Simulation summary

LAK run on perovskite F3KZn finished: volume of the unit cell (5 atoms) = 66.70 Å³, volume per atom = 13.34 Å³
PET-OMat-S (machine-learned potential) run on GaScAl2N4 (R-3m) finished: volume of the unit cell (hexagonal axes) = 229.1 Å³, number of atoms in the cell = 24, volume per atom = 9.546 Å³
r²SCAN run on Ni2CoGa (C2/m) finished: volume of the unit cell = 179.7 Å³, number of atoms in the cell = 16, volume per atom = 11.23 Å³
GGA-PBEsol run on CsLi2AsBr6 (R-3) finished: volume of the unit cell (hexagonal axes) = 990.5 Å³, number of formula units Z = 3